Simulation summary

* P<sub>3</sub>N<sub>3</sub>Br<sub>3</sub>F<sub>3</sub> (Cmc2<sub>1</sub>, #36): r2SCAN+rVV10 shear modulus of elasticity 6 GPa, Young's modulus E 16 GPa
* GdY17Ga6O36 (Cm): r2SCAN shear modulus of elasticity 68 GPa, Young's modulus E 176 GPa
* V-Co-Ni compound V<sub>3</sub>CoNi<sub>4</sub> (I4/mmm, #139): r2SCAN shear modulus of elasticity 101 GPa, Young's modulus E 262 GPa, Poisson coefficient 0.30, ρ<sub>calc</sub> 8.21 g cm⁻³, bulk modulus −V(∂P/∂V) 220 GPa, universal elastic anisotropy (A<sub>U</sub>) 2.3
* lanthanum iron iridium oxide LaFeIrO<sub>6</sub> (P312, #149): r2SCAN+U shear modulus of elasticity 48.6 GPa, Young's modulus E 131 GPa, Poisson coefficient 0.34, ρ<sub>calc</sub> 6.66 g cm⁻³, bulk modulus −V(∂P/∂V) 135 GPa, universal elastic anisotropy (A<sub>U</sub>) 0.87
* Zr3Fe2Si4 (C2/m): r2SCAN shear modulus of elasticity 94.6 GPa, Young's modulus E 234 GPa, Poisson coefficient 0.23, ρ<sub>calc</sub> 5.89 g cm⁻³, bulk modulus −V(∂P/∂V) 146 GPa, universal elastic anisotropy (A<sub>U</sub>) 0.25
* Pd2RhSn (P4/mmm): r2SCAN shear modulus of elasticity 56.2 GPa, Young's modulus E 153 GPa, Poisson coefficient 0.36, ρ<sub>calc</sub> 11.5 g cm⁻³, bulk modulus −V(∂P/∂V) 184 GPa, universal elastic anisotropy (A<sub>U</sub>) 0.58
* HfTaCP (Pnnm, #58): PBEsol shear modulus of elasticity 153 GPa, Young's modulus E 375 GPa
* barium lead zirconium oxide Ba<sub>2</sub>Pb<sub>2</sub>ZrO<sub>6</sub> (R-3, #148): r2SCAN shear modulus of elasticity 13 GPa, Young's modulus E 34 GPa
* MnV3Cl8 (P-3m1): r2SCAN+U+rVV10 shear modulus of elasticity 14 GPa, Young's modulus E 36 GPa
* TiNiAu (I4mm): r2SCAN shear modulus of elasticity 64 GPa, Young's modulus E 173 GPa
* titanium tungsten aluminum carbide Ti<sub>4</sub>W<sub>2</sub>Al<sub>3</sub>C<sub>3</sub> (C2/c, #15): r2SCAN shear modulus of elasticity 131 GPa, Young's modulus E 316 GPa, Poisson coefficient 0.21, ρ<sub>calc</sub> 6.98 g cm⁻³, bulk modulus −V(∂P/∂V) 180 GPa, universal elastic anisotropy (A<sub>U</sub>) 0.03
* Mn-Pd-Ag compound Mn<sub>2</sub>Pd<sub>6</sub>Ag (C2/m, #12): r2SCAN shear modulus of elasticity 53.3 GPa, Young's modulus E 143 GPa, Poisson coefficient 0.34, ρ<sub>calc</sub> 10.4 g cm⁻³, bulk modulus −V(∂P/∂V) 153 GPa, universal elastic anisotropy (A<sub>U</sub>) 1.3